Calculated properties

[r2SCAN with spin–orbit coupling] FeCoP [P-62m]: orbital moments (spins along c, Co) = -0.007 μB, orbital moments (spins along a, Co) = 0.001 μB